[r²SCAN] NbSnSe2 [P-6m2]: density = 6.46 g/cm³, energy above competing phases = 24 meV/atom, cohesive energy = 4.44 eV/atom, states at Fermi level = 0.31 per eV per atom